Computed values

We ran DFT-r2SCAN on ScZn3Zr12 in P4/mmm, no. 123 and found that its number of electrons in occupied 3d states per Sc atom is 1.8, its scandium 3d band centre (filled states only, Fermi level at zero) is -1.20 eV, its number of electrons in occupied 4d states per Zr atom is 3.3, its zirconium 4d band centre (filled states only, Fermi level at zero) is -1.31 eV, its number of electrons in occupied 3d states per Zn atom is 9.9 and its zinc 3d band centre (filled states only, Fermi level at zero) is -6.77 eV.

When GaN4ScZnZr in P3m1, no. 156 is calculated with DFT-r2SCAN, the bulk modulus B0 is 197 GPa.

We ran DFT-r2SCAN on In2LaNi2 in C2/m, no. 12 and found that its number of electrons in occupied 5s states per In atom is 1.1, its indium 5s band centre (filled states only, Fermi level at zero) is -6.14 eV, its number of electrons in occupied 5p states per In atom is 2.2 and its indium 5p band centre (filled states only, Fermi level at zero) is -2.82 eV.

When PbVO3Cl in Pnma is calculated with revPBE+D3, the volume is 16.1 A^3/atom.

We ran HSE06+BSE on C10H14O4Pt in P-1, no. 2 and found that its photon energy of the first optically allowed exciton resonance is 2.910 eV.

When Ag4CaLa in Imm2, no. 44 is calculated with DFT-r2SCAN, the lowest zone-center optical phonon frequency (negative if imaginary) is 60.21 cm⁻¹.

When C2/m Lu2Si2O7(010) with a Fm-3m ThGe(100) overlayer is calculated with r²SCAN+rVV10, the minimum distance across the interface d_min is 2.49 Å and the interfacial dipole energy is 1.91 eV.

We ran r²SCAN+rVV10 on the 2D heterostructure GaS/ZrNI and found that its adhesion energy is 13.78 meV/Å^2, its interlayer separation is 3.668 Å and its interface dipole potential step is 0.019 eV.